CaGeIr2Si [I4mm]
functional: r2SCAN meta-GGA
E_above_hull: 0.0 meV per atom
E_coh: 5.86 eV atom⁻¹
electronic density of states at the Fermi level N(EF): 0.25 per eV per atom
band-structure Sommerfeld coefficient γ_band: 2.95 mJ/(mol K²)
volumetric mass density: 10.1 g cm⁻³
formation energy per atom including spin-orbit coupling: -0.865 eV atom⁻¹

non-crystalline Ag20Ge19Si11S50
functional: r²SCAN+rVV10
remark: a learned potential made the glass
vibrational entropy (300 K): 4.13 k_B per atom
zero-point energy: 38.5 meV per atom

AgNi2S4 [Fd-3m]
functional: r2SCAN meta-GGA
E_above_hull: 58 meV per atom
E_coh: 3.75 eV atom⁻¹
electronic density of states at the Fermi level N(EF): 0.38 per eV per atom
band-structure Sommerfeld coefficient γ_band: 6.23 mJ/(mol K²)
volumetric mass density: 4.93 g cm⁻³

Ni2Ga
functional: r2SCAN meta-GGA
volume change on formation from the elements: -14.6 %
formation enthalpy: -87.3 kJ/mol
E_hull (compound itself excluded from the hull): 8.7 kJ/mol
modulus of elasticity: 171 GPa
incompressibility: 191 GPa
modulus of rigidity (G): 63 GPa